r2SCAN+D3(BJ) predicts that In$_2$GaP$_2$As [P3m1] has a conventional cell volume (6 atoms) of 146.4 Å³ and a volume per atom of 24.41 Å³.